HfSnO<sub>4</sub> (space group Cmmm); r²SCAN; conventional cell volume 147.6 Å³; number of atoms in the cell 12
Ni<sub>3</sub>AgAu<sub>2</sub>In<sub>6</sub> (space group R-3); r²SCAN; unit cell volume (hexagonal axes, 36 atoms) 709.9 Å³; volume per atom 19.72 Å³
ZrTe (space group P4/nmm); optB88-vdW; unit cell volume 106.2 Å³; number of atoms in the cell 4
HfPtGe (space group Pnma); HSE; conventional cell volume (12 atoms) 201.4 Å³; volume per atom 16.78 Å³
NaAg(CO<sub>3</sub>)<sub>2</sub> (space group I4/m); r²SCAN; volume of the unit cell 529.6 Å³; number of formula units Z 4
CaRu<sub>2</sub>Zn<sub>3</sub> (space group P6/mmm); r²SCAN; cell volume (Z = 1) 99.30 Å³
CuAuZn<sub>6</sub> (space group P-1); r²SCAN; cell volume (Z = 1) 115.4 Å³
Na<sub>2</sub>LiGe (space group F-43m); r²SCAN; unit cell volume (Z = 4) 336.8 Å³
VWSi<sub>4</sub> (space group C2/m); r²SCAN; volume of the unit cell (12 atoms) 156.1 Å³
Ti<sub>4</sub>IrCo (space group P4/mmm); GGA-PBEsol; unit-cell volume (Z = 1) 85.92 Å³
Zr<sub>4</sub>Pb<sub>3</sub>C<sub>2</sub> (space group P-6m2); r²SCAN; cell volume V 181.0 Å³; number of formula units Z 1
MoPAs (space group Cmc2<sub>1</sub>); HSE; unit cell volume (Z = 4) 185.5 Å³; volume per atom 15.46 Å³
Pt<sub>4</sub>CuAu (space group P4/mmm); r²SCAN; volume of the conventional unit cell (Z = 1) 90.24 Å³
SrIrO6I (space group P312); PBEsol+U; unit cell volume (Z = 1) 129.1 Å³
TiIrSi<sub>2</sub> (space group Pmc2<sub>1</sub>); r²SCAN; volume of the conventional unit cell 113.1 Å³; number of atoms in the cell 8
Sr<sub>2</sub>PbTiO<sub>6</sub> (space group P4mm); PET-MAD-S 1.6 (machine-learned potential); unit cell volume (Z = 1) 139.0 Å³